{"compound": "copper gallium diselenide (103) covered by copper indium diselenide (103), fit 3", "method": "HSE06 hybrid DFT", "remark": "not checked against measurements", "valence band lineup (CuInSe₂ measured from CuGaSe₂) [eV]": 0.03, "conduction band lineup (CuInSe₂ measured from CuGaSe₂) [eV]": -0.60}
{"compound": "Fd-3m Si(110) on I-42d AgAlS2(110)", "method": "r2SCAN+rVV10 with HSE06 band edges", "valence band lineup (Si measured from AgAlS₂) [eV]": 1.73, "conduction band lineup (Si measured from AgAlS₂) [eV]": -0.344}
{"compound": "gallium selenide (0001) [P6₃/mmc] covered by K₂HgO₂(001)", "method": "r2SCAN+rVV10 with HSE06 band edges", "valence band lineup (K₂HgO₂ measured from GaSe) [eV]": 0.880, "conduction band lineup (K₂HgO₂ measured from GaSe) [eV]": 2.37}
{"compound": "Ga₂AsP(112) [zincblende (110)] covered by aluminum arsenide (110), fit 2", "method": "r2SCAN+rVV10 with HSE06 band edges", "remark": "not checked against measurements", "valence band lineup (AlAs measured from Ga₂AsP) [eV]": -0.38, "conduction band lineup (AlAs measured from Ga₂AsP) [eV]": -0.16}